Crystal	Symmetry	Case	Functional	Remark	Result
beta-Si3N4	P63/m	B_Si	hybrid DFT (HSE06)	-	total magnetisation (charge state 0) 1 μB; total magnetisation (charge state -1) 0 μB
4H-SiC	-	(P_C–Mg_Si) defect complex	hybrid DFT (HSE06)	-	total magnetisation (charge state 0) 1 μB; total magnetisation (charge state -1) 0 μB
zinc-blende AlAs	F-43m	Si on Al's site next to Si on Al's site	hybrid DFT (HSE06)	-	total magnetisation (charge state +2) 0 μB; total magnetisation (charge state 0) 0 μB
ferroelectric orthorhombic HfO2	-	(Sc_Hf–Al_Hf) defect complex	hybrid DFT (HSE06)	the host may rearrange around Al_Hf–Sc_Hf(0)	total magnetisation (charge state 0) 0 μB